First-principles data

Q: What does r²SCAN give for intermetallic Hf3AuGa (space group Pmn21, No. 31)?
A: The unit cell volume is 392.6 Å³ and the number of atoms in the cell is 20.

Task: estimate the GGA-PBEsol result for CSi2 (space group P-3m1, No. 164).
Answer: unit cell volume 90.02 Å³ and number of atoms in the cell 6

Task: estimate the PET-OMAD-S (machine-learned potential) result for ScInAl2As4 (scandium indium aluminum arsenide) (space group P4/mmm, No. 123).
Answer: unit cell volume (8 atoms) 159.1 Å³

Q: What does AM05 give for YPd6Si (yttrium palladium silicide) (space group P4/mmm, No. 123)?
A: The unit cell volume (8 atoms) is 122.1 Å³.